{"compound": "TiNb3O6", "space_group": "R-3, #148", "method": "r²SCAN+U+rVV10", "density [g/cc]": 5.40, "decomposition energy (negative if stable) [meV atom⁻¹]": -38}
{"compound": "Cs3Ag2GaS4", "space_group": "P21/c", "method": "r²SCAN+rVV10", "density [g/cc]": 4.15, "decomposition energy (negative if stable) [meV atom⁻¹]": 36, "cohesive energy per atom [eV/atom]": 3.38}
{"compound": "melt-quenched amorphous Ge25As5Se47Te23", "method": "r²SCAN+rVV10", "remark": "a learned potential made the glass", "density [g/cc]": 4.652, "modulus of elasticity [GPa]": 18.408, "⟨CN⟩": 2.573, "avg. bond length [angstrom]": 2.474, "ΔE_form [eV/atom]": -0.096}
{"compound": "amorphous Ge24Ag9Te67", "method": "r²SCAN+rVV10", "remark": "a learned potential made the glass", "density [g/cc]": 5.884, "modulus of elasticity [GPa]": 25.542, "⟨CN⟩": 3.093, "avg. bond length [angstrom]": 2.774, "ΔE_form [eV/atom]": 0.059}
{"compound": "amorphous As35Te65", "method": "a learned potential", "density [g/cc]": 5.492, "number density [atoms/nm³]": 30.296, "⟨r⟩": 2.569}
{"compound": "La2FeNiGe4", "space_group": "Amm2", "method": "r2SCAN", "density [g/cc]": 7.15}
{"compound": "Zn2CoFe3O8", "space_group": "R-3m", "method": "r²SCAN+U", "density [g/cc]": 5.39}
{"compound": "NbNiAs", "space_group": "Pnma, #62", "method": "PBEsol", "density [g/cc]": 9.04, "decomposition energy (negative if stable) [meV atom⁻¹]": -31, "N(EF) [per eV per atom]": 0.19}
{"compound": "Cr2O3(PO4)", "space_group": "P1, #1", "method": "r²SCAN+U", "density [g/cc]": 3.01, "decomposition energy (negative if stable) [meV atom⁻¹]": 22}
{"compound": "garnet Li3Nd3Te2O12", "method": "PBEsol", "density [g/cc]": 6.04, "decomposition energy (negative if stable) [meV atom⁻¹]": -42}
{"compound": "FeB-type YNi", "space_group": "Pnma", "method": "r2SCAN", "density [g/cc]": 6.10, "decomposition energy (negative if stable) [meV atom⁻¹]": -27, "cohesive energy per atom [eV/atom]": 4.76, "N(EF) [per eV per atom]": 0.70}
{"compound": "melt-quenched amorphous Si0.79Sr0.16Mg0.05O0.648N0.761", "method": "r²SCAN+rVV10", "remark": "a learned potential made the glass", "density [g/cc]": 3.08}
{"compound": "Na2La2Sb2O", "space_group": "I4/mmm", "method": "r2SCAN", "density [g/cc]": 4.63, "decomposition energy (negative if stable) [meV atom⁻¹]": 184, "cohesive energy per atom [eV/atom]": 4.06, "N(EF) [per eV per atom]": 0.17}
{"compound": "HgIn2Se2", "space_group": "P-6m2, #187", "method": "r2SCAN", "density [g/cc]": 6.04, "cohesive energy per atom [eV/atom]": 2.57}
{"compound": "InSnS", "space_group": "R-3m", "method": "r²SCAN+D3(BJ)", "density [g/cc]": 5.037, "mean nearest-neighbour (NN) spacing [angstrom]": 2.640, "unit-cell parameter a [angstrom]": 4.231, "lattice parameter c [angstrom]": 33.88, "S-site bond length averaged over the 3 nearest neighbours [angstrom]": 2.599}
{"compound": "Y2NiRhO6", "space_group": "P21/c", "method": "r²SCAN+U", "density [g/cc]": 6.43}
{"compound": "Li5Si", "space_group": "P-62m, #189", "method": "r2SCAN", "density [g/cc]": 1.097, "mean nearest-neighbour (NN) spacing [angstrom]": 2.658, "unit-cell parameter a [angstrom]": 4.897, "lattice parameter c [angstrom]": 4.577, "Li-site bond length averaged over the 12 nearest neighbours [angstrom]": 2.834}
{"compound": "CaSn3", "space_group": "Pm-3m, #221", "method": "r2SCAN", "density [g/cc]": 6.18, "decomposition energy (negative if stable) [meV atom⁻¹]": 53, "cohesive energy per atom [eV/atom]": 3.32, "N(EF) [per eV per atom]": 0.24, "measured": "density = 6.01 g/cm³ (273 K)"}
{"compound": "LaPd2SbAs", "space_group": "P4/nmm, #129", "method": "r2SCAN", "density [g/cc]": 8.53}
{"compound": "Zr2IrPtAuHg", "space_group": "Amm2", "method": "r2SCAN", "density [g/cc]": 14.60, "decomposition energy (negative if stable) [meV atom⁻¹]": 82, "cohesive energy per atom [eV/atom]": 5.41, "N(EF) [per eV per atom]": 0.28}
{"compound": "CaW(PO4)2", "space_group": "C2/m, #12", "method": "r²SCAN+U", "density [g/cc]": 4.54}
{"compound": "LaGaTeO6", "space_group": "P312", "method": "r2SCAN", "density [g/cc]": 5.96, "decomposition energy (negative if stable) [meV atom⁻¹]": -32, "cohesive energy per atom [eV/atom]": 5.14}
{"compound": "Ni2MnCl6", "space_group": "P-3m1, #164", "method": "r²SCAN+U+rVV10", "density [g/cc]": 3.41, "decomposition energy (negative if stable) [meV atom⁻¹]": 11}
{"compound": "BaMg2O3", "space_group": "P-3m1", "method": "r2SCAN", "density [g/cc]": 5.09, "decomposition energy (negative if stable) [meV atom⁻¹]": 331, "cohesive energy per atom [eV/atom]": 4.90}
{"compound": "TlPbGeO3F", "space_group": "P-6m2, #187", "method": "HSE06", "density [g/cc]": 6.439, "mean nearest-neighbour (NN) spacing [angstrom]": 2.053, "unit-cell parameter a [angstrom]": 5.902, "lattice parameter c [angstrom]": 4.712, "Tl-site bond length averaged over the 6 nearest neighbours [angstrom]": 2.919}
{"compound": "Bi2Sb2S3", "space_group": "R-3m, #166", "method": "optB86b-vdW", "density [g/cc]": 6.56, "decomposition energy (negative if stable) [meV atom⁻¹]": 24, "N(EF) [per eV per atom]": 0.03}
{"compound": "MnPt2Au", "space_group": "P4/mmm", "method": "r2SCAN", "density [g/cc]": 17.13, "decomposition energy (negative if stable) [meV atom⁻¹]": 38, "cohesive energy per atom [eV/atom]": 4.91, "N(EF) [per eV per atom]": 0.40}
{"compound": "melt-quenched amorphous Hf0.4Sc0.34Zr0.26O1.135N0.463", "method": "r²SCAN+rVV10", "remark": "a learned potential made the glass", "density [g/cc]": 6.844, "modulus of elasticity [GPa]": 151.483, "mean cation coordination number": 5.974, "avg. bond length [angstrom]": 2.135, "ΔE_form [eV/atom]": -3.124}
{"compound": "La8Ga24Al4C", "space_group": "C2/m", "system": "no spin", "method": "r2SCAN", "density [g/cc]": 6.45, "cohesive energy per atom [eV/atom]": 3.79, "N(EF) [per eV per atom]": 0.288}
{"compound": "Ta8Nb2CrMo", "space_group": "I4/mmm, #139", "method": "r2SCAN", "density [g/cc]": 14.25, "mean nearest-neighbour (NN) spacing [angstrom]": 2.788, "unit-cell parameter a [angstrom]": 4.588, "lattice parameter c [angstrom]": 19.73, "Cr-site bond length averaged over the 8 nearest neighbours [angstrom]": 2.753}
{"compound": "SrCaMnTiO6", "space_group": "Pc, #7", "method": "r2SCAN", "density [g/cc]": 4.90, "cohesive energy per atom [eV/atom]": 5.90}
{"compound": "VTiMo2Te8", "space_group": "Pmm2, #25", "method": "r²SCAN+rVV10", "density [g/cc]": 6.987, "mean nearest-neighbour (NN) spacing [angstrom]": 2.721, "unit-cell parameter a [angstrom]": 3.590, "b-axis length [angstrom]": 13.74, "lattice parameter c [angstrom]": 6.317, "V-site bond length averaged over the 6 nearest neighbours [angstrom]": 2.710}